Calculations on Cs3PtH5 (space group P4/mbm) with r²SCAN shifted to the HSE06 gap yield a no(589 nm) of 1.89 and an index of refraction along c at a wavelength of 589 nm of 1.90. With r²SCAN shifted to the HSE06 gap, we obtain for HP-Bi2O3 (space group P31c) a no(589 nm) of 2.61 and an index of refraction along c at a wavelength of 589 nm of 2.65. Experimentally, Bi2O3 (P21/c) has a refractive index of 2.45 (at 589 nm). Experimentally, Bi2O3 (monoclinic, P21/c) has a refractive index of 2.45 (at 589 nm, only one index listed). Calculations on BaAlCr2O8 (space group P1) with r²SCAN+U shifted to the HSE06 gap yield a refractive index (589 nm, 30° from c) of 0.61, a real part of the refractive index at 589 nm with the electric field 36° off the a axis of 1.60 and a 589 nm refractive index along an indicatrix axis inclined at 54° to b of 2.08. Calculations on MgV3O(PO4)3 (space group P21/m) with r²SCAN+U shifted to the HSE06 gap yield a refractive index (589 nm, 18° from c) of 1.78, a b-axis refractive index at 589 nm of 1.79 and a real part of the refractive index at 589 nm with the electric field 29° off the a axis of 1.85. Calculations on Ir3Si5 (space group P21/c) with r²SCAN shifted to the HSE06 gap yield a real part of the refractive index at 589 nm with the electric field 13° off the a axis of 4.86, a b-axis refractive index at 589 nm of 5.07 and a refractive index (589 nm, 13° from c) of 5.27. Measurements on Ir3Si5 (P21/c) find a refractive index of 2.964 (at 400 nm, polycrystalline film, spectroscopic ellipsometry). Calculations on Gd2WO6 (space group P212121) with r²SCAN shifted to the HSE06 gap yield a refractive index along the a axis at 589 nm of 2.18, a b-axis refractive index at 589 nm of 2.14 and an index of refraction along c at a wavelength of 589 nm of 2.15. Calculations on AsI (space group C2/m) with r²SCAN+rVV10 shifted to the HSE06 gap yield a refractive index (589 nm, 7° from c) of 3.21, a refractive index at 589 nm nearly parallel to a* of 3.79 and a b-axis refractive index at 589 nm of 4.68. With r²SCAN+rVV10 shifted to the HSE06 gap, we obtain for LaAgI4 (space group C2/m) a real part of the refractive index at 589 nm with the electric field 5° off the a axis of 2.23, a b-axis refractive index at 589 nm of 2.29 and a refractive index n for 589 nm light polarised almost normal to the a–b plane of 2.32. Calculations on Ga2Te2Se (space group Cc) with r²SCAN+rVV10 shifted to the HSE06 gap yield an index of refraction for 589 nm light polarized perpendicular to the bc-plane of 3.18, a b-axis refractive index at 589 nm of 3.24 and an index of refraction along c at a wavelength of 589 nm of 3.32. Calculations on Li8HfO6 (space group R-3) with r²SCAN shifted to the HSE06 gap yield a no(589 nm) of 1.75 and an index of refraction along c at a wavelength of 589 nm of 1.78. Calculations on Tl2PuBr2Cl4 (space group C2/m) with r²SCAN+rVV10 shifted to the HSE06 gap yield a b-axis refractive index at 589 nm of 2.06, a RI (λ = 589 nm, ⊥ ab plane) of 2.08 and a refractive index along the a axis at 589 nm of 2.18. Calculations on TiF4 (space group C2/c) with r²SCAN+rVV10 shifted to the HSE06 gap yield a refractive index n for 589 nm light polarised almost normal to the a–b plane of 1.59, a b-axis refractive index at 589 nm of 1.61 and a real part of the refractive index at 589 nm with the electric field 3° off the a axis of 1.68. With r²SCAN+rVV10 shifted to the HSE06 gap, we obtain for C22H18CoN2O10 (space group P-1) a real part of the refractive index at 589 nm with the electric field 15° off the a axis of 1.60, a refractive index (589 nm, 52° from c) of 1.89 and a 589 nm refractive index along an indicatrix axis inclined at 35° to b of 2.18. With r²SCAN shifted to the HSE06 gap, we obtain for skutterudite Co2Ge3S3 a no(589 nm) of 4.64 and an index of refraction along c at a wavelength of 589 nm of 4.72. With r²SCAN+rVV10 shifted to the HSE06 gap, we obtain for difluorophenol (C6H4F2O) (space group P212121) a refractive index along the a axis at 589 nm of 1.73, a b-axis refractive index at 589 nm of 1.78 and an index of refraction along c at a wavelength of 589 nm of 1.76. Calculations on RbNa2SbBr6 (space group R3) with r²SCAN+rVV10 shifted to the HSE06 gap yield a no(589 nm) of 2.04 and an index of refraction along c at a wavelength of 589 nm of 2.03.